DFT results

CdSb2I2 (R-3m, No. 166), temperature: 900, bands: hse06, carriers: electrons, doping: 19 by AMSET without the carriers' screening of phonons (r2SCAN's bands fitted to HSE06's, with spin-orbit coupling) -> AMSET thermopower at n = 10¹⁹ cm⁻³ and T = 900 K -453 μV/K, AMSET power factor at 900 K and optimal electron doping 13.1 μW/(cm K²), n-type PF_max at 900 K (AMSET, best axis) 16.9 μW/(cm K²), AMSET peak σS² along the most favourable axis divided by σS² along the least favourable axis at equal n-type doping and 900 K 3.1, zT_max (n-type, 900 K, assumed κ_lat) 0.78